Cu1 Sn1 Ti2 in I4/mmm; PET-OMat, harmonic, on a structure that the potential relaxed and DFT didn't; edge ratio ν$_{high}$/ν$_{low}$ of the lowest-lying vibrational band gap predicted by an ML potential (1 for a gapless spectrum): 1; MLIP zero-point energy E$_{ZPE}$: 30.3 meV/atom; vibrational entropy at 298 K from a machine-learning potential: 134.4 J/(mol K)
Al1 In1 Mn1 S4 in I$\bar{4}$; DFT (r2SCAN); heat capacity C$_v$ at 50 K: 40.6 J/(mol K); heat capacity C$_v$ at 100 K: 85.4 J/(mol K); heat capacity C$_v$ at 200 K: 135.8 J/(mol K); heat capacity C$_v$ at 298 K: 154.0 J/(mol K); heat capacity C$_v$ at 600 K: 169.4 J/(mol K); heat capacity C$_v$ at 1000 K: 172.9 J/(mol K)